Simulation summary

| Compound | Space group | Functional | Free-carrier plasma energy [eV] |
|---|---|---|---|
| LaCaSiI3 | #156 | r2SCAN, from the optical spectrum | 2.37 |
| tetragonal pentamolybdenum trisilicide | - | r2SCAN+rVV10, from the optical spectrum | 3.44 |
| Na3BaNiBi5 | P4/nmm | r2SCAN, from the optical spectrum | 6.00 |
| Ti2Si3 | Fmmm | r2SCAN, from the optical spectrum | 2.46 |
| Al2La3I4 | #156 | r2SCAN, from the optical spectrum | 1.65 |